rhombohedral Zr₃Au₂Al₇ (R-3m, No. 166) / DFT-r2SCAN / interband part of Im ε(ω) at a photon energy of 0.5 eV 61 / interband part of Im ε(ω) at a photon energy of 0.75 eV 47 / interband part of Im ε(ω) at a photon energy of 1 eV 39 / interband part of Im ε(ω) at a photon energy of 1.25 eV 37 / interband part of Im ε(ω) at a photon energy of 1.5 eV 30 / interband part of Im ε(ω) at a photon energy of 2 eV 27
Sr2PtRhN2 (Pmmm) / DFT-r2SCAN / interband part of Im ε(ω) at a photon energy of 0.5 eV 28 / interband part of Im ε(ω) at a photon energy of 0.75 eV 12 / interband part of Im ε(ω) at a photon energy of 1 eV 5.3 / interband part of Im ε(ω) at a photon energy of 1.25 eV 5.1 / interband part of Im ε(ω) at a photon energy of 1.5 eV 4.4 / interband part of Im ε(ω) at a photon energy of 2 eV 3.6
orthorhombic SrZnGa (Imm2, No. 44) / DFT-r2SCAN / interband part of Im ε(ω) at a photon energy of 0.5 eV 17 / interband part of Im ε(ω) at a photon energy of 0.75 eV 27 / interband part of Im ε(ω) at a photon energy of 1 eV 45 / interband part of Im ε(ω) at a photon energy of 1.25 eV 26 / interband part of Im ε(ω) at a photon energy of 1.5 eV 20 / interband part of Im ε(ω) at a photon energy of 2 eV 27
tetragonal Pt₂TiAl (I4/mmm, No. 139) / DFT-r2SCAN / interband part of Im ε(ω) at a photon energy of 3 eV 18 / interband part of Im ε(ω) at a photon energy of 5 eV 11
RhCu4Zn5 (P4/mmm) / DFT-r2SCAN / interband part of Im ε(ω) at a photon energy of 0.5 eV 93 / interband part of Im ε(ω) at a photon energy of 0.75 eV 59 / interband part of Im ε(ω) at a photon energy of 1 eV 34 / interband part of Im ε(ω) at a photon energy of 1.25 eV 20 / interband part of Im ε(ω) at a photon energy of 1.5 eV 15 / interband part of Im ε(ω) at a photon energy of 2 eV 8.5
MnNi6Al (P4/mmm) / DFT-r2SCAN / interband part of Im ε(ω) at a photon energy of 3 eV 14 / interband part of Im ε(ω) at a photon energy of 5 eV 7.1
Ba5Ga5Ge (P-6m2) / DFT-r2SCAN / interband part of Im ε(ω) at a photon energy of 0.5 eV 7.9 / interband part of Im ε(ω) at a photon energy of 0.75 eV 16 / interband part of Im ε(ω) at a photon energy of 1 eV 20 / interband part of Im ε(ω) at a photon energy of 1.25 eV 28 / interband part of Im ε(ω) at a photon energy of 1.5 eV 20 / interband part of Im ε(ω) at a photon energy of 2 eV 20
rhombohedral MgPd₂In₄ (R-3m, No. 166) / DFT-r2SCAN / interband part of Im ε(ω) at a photon energy of 0.5 eV 94 / interband part of Im ε(ω) at a photon energy of 0.75 eV 54 / interband part of Im ε(ω) at a photon energy of 1 eV 34 / interband part of Im ε(ω) at a photon energy of 1.25 eV 27 / interband part of Im ε(ω) at a photon energy of 1.5 eV 18 / interband part of Im ε(ω) at a photon energy of 2 eV 8.4